DFT results

triclinic Ca12Ti11Sn(BO3)24 (P-1, triclinic) by DFT-r2SCAN -> cell volume V (120 atoms) 1258 Å³
lillianite Pb3Bi2S6 by PBE+D3 -> unit-cell volume 1126 Å³, number of atoms in the cell 44, volume per atom 25.59 Å³
tetragonal VMoO5 (I4mm, tetragonal) by DFT-PBE -> unit cell volume 233.8 Å³, number of atoms in the cell 14
orthorhombic Ta2NbSi6 (C222, orthorhombic) by DFT-PBE -> unit cell volume 264.8 Å³, number of atoms in the cell 18
face-centered cubic Co by DFT-r2SCAN -> volume of the conventional unit cell (4 atoms) 43.44 Å³
cubic HgY (Pm-3m, cubic) by DFT-PBEsol -> unit-cell volume 49.28 Å³, number of formula units Z 1
cubic MoSeI (F-43m, cubic) by r2SCAN+rVV10 -> unit cell volume (Z = 16) 1168 Å³
rhombohedral MgScCu3Ag (R3m, rhombohedral) by DFT-r2SCAN -> cell volume V (hexagonal axes) 279.1 Å³, number of atoms in the cell 18
orthorhombic VO2 (Pnma, orthorhombic) by r2SCAN+U -> unit cell volume 264.2 Å³, number of atoms in the cell 24
trigonal LiCaBe2Si2 (P-3m1, trigonal) by DFT-r2SCAN -> volume of the unit cell (Z = 1) 92.34 Å³
trigonal Ni6V2O9 (P-31c, trigonal) by DFT-HSE06 -> unit cell volume 325.7 Å³, number of atoms in the cell 34, volume per atom 9.580 Å³
trigonal Hf2SnS6 (P-3m1, trigonal) by r2SCAN+rVV10 -> conventional cell volume (Z = 1) 203.4 Å³
HfZrO4 (I41/a, tetragonal) by RPBE -> volume of the unit cell 282.1 Å³, number of atoms in the cell 24, volume per atom 11.75 Å³
trigonal NaTlSrF6 (P-31c, trigonal) by DFT-r2SCAN -> volume of the conventional unit cell (18 atoms) 297.5 Å³
MgIrIn4 (I4/mcm) by DFT-r2SCAN -> unit cell volume (24 atoms) 519.8 Å³
orthorhombic CrV2C (Cmcm, orthorhombic) by SevenNet-0 (machine-learned potential) (remark: doubtful: it relaxed to a cell whose proportions differ from the given one's by over 8%) -> unit-cell volume (Z = 4) 167.1 Å³
hexagonal CsC6 (P63/mmc, hexagonal) by DFT-r2SCAN -> volume of the unit cell (Z = 2) 190.1 Å³
Ti2Ir2BiAs (Pm) by DFT-r2SCAN -> cell volume (24 atoms) 451.9 Å³
tetragonal Pt5SnSb (P4/mmm, tetragonal) by DFT-r2SCAN -> conventional cell volume (7 atoms) 123.4 Å³
diamond (C) by RPBE -> unit cell volume (8 atoms) 46.19 Å³
orthorhombic ZrHf2O6 (C222, orthorhombic) by DFT-PBE -> unit cell volume (Z = 2) 452.3 Å³
tetragonal Hg2SiS4 (I-42m, tetragonal) by r2SCAN+D4 -> unit cell volume 341.6 Å³, number of atoms in the cell 14
triclinic PbP6 (P-1, triclinic) by DFT-PBEsol (remark: doubtful) -> cell volume V (7 atoms) 134.4 Å³, volume per atom 19.20 Å³
trigonal YCuP2Se6 (P-31c, trigonal) by rev-vdW-DF2 -> cell volume 488.4 Å³, number of formula units Z 2
rhombohedral Ba2BC2N2(CN) (R3m, rhombohedral) by DFT-PBEsol -> unit-cell volume (hexagonal axes, Z = 3) 484.6 Å³
Pd2AuCu (P4/mmm) by DFT-PBEsol -> conventional cell volume 57.76 Å³, number of formula units Z 1, volume per atom 14.44 Å³
orthorhombic CrB by PET-OMat-S (machine-learned potential) -> unit-cell volume 66.66 Å³, number of formula units Z 4
Zr2CoNi (P21/m) by r2SCAN+rVV10 -> cell volume 128.8 Å³, number of formula units Z 2
ReFe3 (P63/mmc) by DFT-PBE -> unit cell volume 90.57 Å³, number of formula units Z 2, volume per atom 11.32 Å³
monoclinic Cu4TaO4 (P2/c, monoclinic) by DFT-r2SCAN -> unit-cell volume 924.5 Å³, number of formula units Z 8
orthorhombic HfVSi4 (Amm2, orthorhombic) by DFT-PBE -> cell volume V (12 atoms) 177.4 Å³
cubic K3Bi (Fm-3m, cubic) by PET-MAD-S 1.6 (machine-learned potential) -> conventional cell volume 631.6 Å³, number of formula units Z 4, volume per atom 39.47 Å³